Simulation summary

Rb$_{3}$AcU$_{2}$Te$_{6}$ in C2/m, #12
functional: r2SCAN+rVV10
magnetic polarization J: 0.14 T